Simulation summary

r2SCAN run on Zr4Sb2O11 (C2/c) finished: net magnetisation per formula unit = 0.00 μB
r2SCAN run on CaHf2Ir3 (P4/mmm) (remark: the magnetic order is undecided) finished: net magnetisation per formula unit = 0.05 μB
r2SCAN+rVV10 run on RhVS4 (C2221) finished: net magnetisation per formula unit = 0.00 μB
PBE run on Cr2As (P4/nmm) finished: net magnetisation per formula unit = 0.00 μB